OFR2 predicts that TaZrCrRu in P4mm has a volume of the unit cell (Z = 1) of 63.43 Å³. r2SCAN gives Re2SbO6 in C2/c a volume of the conventional unit cell of 435.2 Å³ and a number of formula units Z of 4. PET-MAD-S 1.6 (machine-learned potential) predicts that TiZr3N2 in Amm2 has a volume of the conventional unit cell of 181.9 Å³ and a number of formula units Z of 2. r2SCAN gives Ce3Ni2Ge7 in Cmmm a volume of the unit cell (Z = 2) of 459.4 Å³ and a volume per atom of 19.14 Å³. PBEsol predicts that BaS2 in Cmcm has a unit cell volume (Z = 4) of 368.2 Å³. PBE predicts that Mn2S7 in C2 has a unit cell volume (Z = 8) of 1976 Å³. PBEsol predicts that Au3Ag3Fr2S4 in P-1 has a volume of the unit cell (Z = 1) of 362.6 Å³. rev-vdW-DF2 gives InB3N2P2 in P-6m2 a cell volume (8 atoms) of 120.8 Å³ and a volume per atom of 15.10 Å³. HSE12s gives stannite HgCu2GeS4 in I-42m a unit cell volume (16 atoms) of 324.1 Å³ and a volume per atom of 20.25 Å³. r2SCAN+rVV10 predicts that Mg2Th2C3 in I213 has a volume of the conventional unit cell (28 atoms) of 498.1 Å³. LDA predicts that TaW in Cmmm has a cell volume of 64.44 Å³ and a number of atoms in the cell of 4. PBEsol predicts that KNaMg2Sn4O10F2 in C2/m has a unit cell volume of 632.7 Å³ and a number of atoms in the cell of 40. r2SCAN gives HfSc2ZnSr2Ba2O8Te2 in I-4m2 a unit-cell volume of 640.4 Å³ and a number of formula units Z of 2. PBEsol gives MoPt2-type Pt2W a unit cell volume (Z = 2) of 89.82 Å³. r2SCAN predicts that GdBO3 in Pnma has a unit cell volume of 221.4 Å³ and a number of atoms in the cell of 20. BEEF-vdW predicts that ZnPdYGe2 in I-4m2 has a conventional cell volume of 186.0 Å³ and a number of formula units Z of 2. HSE06 gives Th2COF2 in R3m a unit cell volume (hexagonal axes) of 288.2 Å³, a number of formula units Z of 3 and a volume per atom of 16.01 Å³. r2SCAN predicts that K2AgF4 in Cmce has a volume of the conventional unit cell (28 atoms) of 491.7 Å³. r2SCAN+rVV10 predicts that BiSF in R-3m has a conventional cell volume (hexagonal axes) of 391.3 Å³, a number of formula units Z of 6 and a volume per atom of 21.74 Å³. HSE06 gives Fe3Pt4Cu in P4/mmm a volume of the conventional unit cell of 112.2 Å³ and a number of formula units Z of 1. LAK predicts that BaSrFeH6 in F-43m has a unit cell volume of 463.1 Å³ and a number of atoms in the cell of 36. r2SCAN predicts that Ba5Ga5Sn in P-6m2 has a volume of the conventional unit cell (11 atoms) of 345.1 Å³ and a volume per atom of 31.37 Å³. r2SCAN+U predicts that CrFe3Li3O8 in C2/m has a unit cell volume of 289.5 Å³, a number of formula units Z of 2 and a volume per atom of 9.650 Å³. r2SCAN+SOC gives YLaRbKTe4 in P2/m a unit cell volume of 309.7 Å³ and a number of formula units Z of 1.